LuOs2Ge2 (I4/mmm) by MACE-MPA-0 (machine-learned potential) → cell volume (10 atoms) 177.3 Å³, volume per atom 17.73 Å³
MnS (manganese sulfide) (No. 194) by DFT-r2SCAN → unit cell volume (4 atoms) 68.12 Å³, volume per atom 17.03 Å³
HfO2 (hafnium oxide) (No. 29) by SCAN → cell volume 130.5 Å³, number of atoms in the cell 12, volume per atom 10.88 Å³
A15 Nb3Ga by PET-OMat-S (machine-learned potential) → cell volume V (Z = 2) 140.0 Å³
BP (boron phosphide) (No. 225) by DFT (LDA) → unit cell volume 77.66 Å³, number of formula units Z 4, volume per atom 9.708 Å³
MgAsP (Pna21) by DFT-r2SCAN → unit cell volume 300.1 Å³, number of atoms in the cell 12
Pt2CuAu8 (No. 12) by DFT-r2SCAN → unit-cell volume (Z = 2) 364.3 Å³, volume per atom 16.56 Å³
Ti5Co6Cu (No. 71) by EAM (force field) (remark: doubtful: it relaxed to a cell whose proportions differ from the given one's by over 8%) → unit-cell volume (24 atoms) 329.9 Å³
RuPt2AgAl2 (No. 115) by DFT-r2SCAN → volume of the conventional unit cell 105.0 Å³, number of atoms in the cell 6, volume per atom 17.50 Å³
C6H14N4O4S2 (No. 2) by rVV10 → unit cell volume 300.2 Å³, number of formula units Z 1
Co3Mn2S2 (No. 166) by PET-OMat-S (machine-learned potential) → volume of the conventional unit cell (hexagonal axes) 289.4 Å³, number of formula units Z 3, volume per atom 13.78 Å³
PbCd2SnTe4 (No. 47) by DFT-PBEsol → unit-cell volume (Z = 1) 236.4 Å³
BaIr2BP (I4mm) by DFT-r2SCAN → cell volume V 187.3 Å³, number of atoms in the cell 10
OsGe2 (C2/m) by DFT-PBEsol → unit cell volume 186.1 Å³, number of atoms in the cell 12, volume per atom 15.51 Å³
In2GeS (Pmn21) by DFT-PBEsol → volume of the conventional unit cell (8 atoms) 220.3 Å³, volume per atom 27.53 Å³
BaSr3Zn3F14 (P31m) by SevenNet-0+D3(BJ) (machine-learned potential) → unit-cell volume 300.8 Å³, number of formula units Z 1, volume per atom 14.32 Å³